Calculated properties

r2SCAN+rVV10 gives monoclinic Fr2Pu3S6 (space group C2/m) a spin polarisation of current of 100 %. DFT (r2SCAN) predicts that tetragonal Fe3CoPd12 (space group P4/mmm) has a spin polarisation of current of 62 %. DFT (r2SCAN) gives rhombohedral Li3Pu3VS8 (space group R-3m) a spin polarisation of current of 100 %. DFT (r2SCAN) gives rhombohedral Na4Ce3MnS8 (space group R-3m) a spin polarisation of current of 100 %. r2SCAN+rVV10 gives hexagonal PaHBr2 (space group P63/mmc) a spin polarisation of current of 100 %. r2SCAN+rVV10 predicts that triclinic NaYbP2S6 (space group P-1) has a spin polarisation of current of 60 %. r2SCAN+rVV10 gives CsNiUSe3 (space group Cmcm) a spin polarisation of current of 100 %. r2SCAN+U predicts that monoclinic Zn2Cr2O7 (space group C2/c) has a spin polarisation of current of 100 %. DFT (r2SCAN) predicts that NpPS (space group Cm) has a spin polarisation of current of 13 %. DFT (r2SCAN) predicts that orthorhombic RbMnZrS3 (space group Cmcm) has a spin polarisation of current of -100 %. DFT (r2SCAN) predicts that rhombohedral KPuN2 (space group R-3m) has a spin polarisation of current of 100 %. r2SCAN+U gives Ag2NiF6 (space group P42/mnm) a spin polarisation of current of 100 %. r2SCAN+rVV10 predicts that orthorhombic Ba2AuUS5 (space group Cmc21) has a spin polarisation of current of 19 %.